[hybrid DFT (HSE06)] Tl₂Mn₂CrS₆ in C2/m: calculated gap of one spin = 1.96 eV
[optB88-vdW] SnPbSeTe in Pmm2: calculated band gap = 0.52 eV
[r2SCAN+U] GdTi₀.₈₇₅Al₀.₁₂₅O₃ in Pnma, randomly substituted solid solution: mean nearest neighbour distances (Ti–O) = 2.05 Å, mean nearest neighbour distances (Al–O) = 1.95 Å
[DFT (r2SCAN)] NbNiRuPt in Pmmm: interband ε2 (3 eV) = 30, interband ε2 (5 eV) = 7.8
[DFT (r2SCAN)] Rb₂MnBr₄ in I4/mmm (remark: not the ground state): largest spin moment on one atom = 4.625 μB
[PBE+U] rock-salt samarium monotelluride in Fm3̄m, 4f states included as valence states: spin moment of Sm = 5.92 μB
[PBEsol+DMFT] Co2NiSi3P6 in C2: largest lasting moment of a d shell in the paramagnet = 0.307 μB, largest instantaneous moment of a d shell = 1.423 μB, mass enhancement of the quasiparticles = 1.374
[DFT (r2SCAN)] alpha-silver gallium oxide: lattice thermal conductivity along a at 300 K by the Boltzmann equation in r2SCAN = 20.51 W/(m K), lattice thermal conductivity along b at 300 K by the Boltzmann equation in r2SCAN = 20.51 W/(m K), lattice thermal conductivity along c at 300 K by the Boltzmann equation in r2SCAN = 29.02 W/(m K), free path beyond which half of the heat is carried at 300 K by the Boltzmann equation in r2SCAN = 43.2 nm, mean lattice thermal conductivity with one isotope of each element at 300 K by the Boltzmann equation in r2SCAN = 23.66 W/(m K), share of the heat-carrying phonons' scattering that is by four-phonon collisions at 300 K by the Boltzmann equation in r2SCAN = 13.8 %